Simulation summary

| Crystal | Symmetry | Case | Method | Remark | Result |
|---|---|---|---|---|---|
| HfZr2InC | P4/mmm, No. 123 | - | DFT (r2SCAN) | - | elastic constant C11 270 GPa; elastic constant C12 74.5 GPa; elastic constant C13 78.5 GPa; elastic constant C33 290 GPa; elastic constant C44 75.1 GPa; elastic constant C66 62.8 GPa |
| spherocobaltite (CoCO3) | - | - | optB86b-vdW | - | μ_spin(Co) 2.46 μB |
| Te2O5 | P21, No. 4 | - | G0W0@r2SCAN | - | theoretical G0W0 band gap 3.94 eV |
| Ba2SiS4 | P21/m, No. 11 | neutral V_Si defect, relative to the pure elements, supercell of 28 atoms | DFT (PBEsol) | - | defect formation enthalpy ΔHf 4.50 eV |
| LiCu2Si | Fm-3m, No. 225 | 20 GPa | DFT-LDA | - | theoretical band gap 0.00 eV |
| BaSrIr2N2 | P-4m2 | - | DFT (r2SCAN) | - | Bader volume averaged over Ba sites 24.0 Å³; Bader volume averaged over Sr sites 17.1 Å³; Bader volume averaged over Ir sites 26.0 Å³; Bader volume averaged over N sites 12.3 Å³ |
| TiRhZn | P-3m1, No. 164 | - | DFT (r2SCAN) | - | crystal density 8.30 g/cm^3; formation energy with respect to competing phases 26 meV atom⁻¹; cohesive energy 4.51 eV atom⁻¹; N(EF) 0.46 per eV per atom |
| CsCl-type YMg | - | - | DFT (r2SCAN) | without LO-TO splitting | highest phonon wavenumber at q = 0 (without LO–TO splitting) 229 cm^-1 |
| rokühnite (FeCl2·2H2O) | - | (001) slab, terminated by Cl over 2 H | r2SCAN+U+rVV10 | - | average surface stress (fxx + fyy)/2 (positive in tension) 0.2 N/m |
| C16H18Br2Sn | P21 | - | r2SCAN+rVV10 | - | ΔE_hull 138 meV atom⁻¹; cohesive energy 4.73 eV atom⁻¹; crystal density 1.99 g/cm^3; formation energy with SOC -0.086 eV atom⁻¹ |
| SbO(SO4) | P-1, No. 2 | - | DFT (r2SCAN) | - | electron effective mass m* 0.55 m0 |
| NiSbP | P213 | - | DFT (r2SCAN) | - | main component Vzz of the EFG tensor at Ni -2.11 ×10²¹ V/m²; EFG asymmetry parameter η at the Ni site 0.00; magnitude of e²qQ/h at the Ni site 8.25 MHz; max. NQR freq. (Ni) 4.12 MHz; main component Vzz of the EFG tensor at Sb 9.84 ×10²¹ V/m²; EFG asymmetry parameter η at the Sb site 0.00 |
| SrRhGe3 | I4mm, No. 107 | - | DFT (r2SCAN) | - | volume-specific absorption cross-section σ_abs/V of a small sphere in H₂O (400–700 nm) 18 μm²/μm³; volume-specific absorption cross-section σ_abs/V of a small sphere in H₂O (700–1350 nm) 4.1 μm²/μm³ |
| In4Se3S | Pm, No. 6 | nanosheet, thickness 1 layer | HSE06+D3 | doubtful | E_vac − E_CBM 4.07 eV |
| Sn2AsSe | I41/amd, No. 141 | - | r2SCAN+rVV10 | - | ε2^inter(0.5 eV) 32; ε2^inter(0.75 eV) 21; ε2^inter(1 eV) 18; ε2^inter(1.25 eV) 11; ε2^inter(1.5 eV) 17; ε2^inter(2 eV) 39 |
| K3InC12O12F18 | P-3, No. 147 | - | DFT (r2SCAN) | - | potassium 3p occupation number per atom 6.0; mean energy of the filled potassium 3p states measured from the valence band edge -11.02 eV; indium 5s occupation number per atom 0.6; mean energy of the filled indium 5s states measured from the valence band edge -5.43 eV; indium 5p occupation number per atom 0.8; mean energy of the filled indium 5p states measured from the valence band edge -4.54 eV |